First-principles data

Formula & Space group & Case & Method & E_ads of CO (r2SCAN) [eV] \\
\hline
Zr4BN3 (01-18) & R-3m & slab: large & DFT (r2SCAN) & -2.129 \\